Simulation summary

TaSe2H [No. 160] by RPA@r²SCAN → energy of formation -0.82 eV/atom
GaFe6Si [No. 123] by r²SCAN → states at the Fermi level per eV per atom of its element (Fe 3d) 0.38, states at the Fermi level per eV per atom of its element (Ga 4s) 0.018, states at the Fermi level per eV per atom of its element (Ga 4p) 0.32, states at the Fermi level per eV per atom of its element (Si 3p) 0.41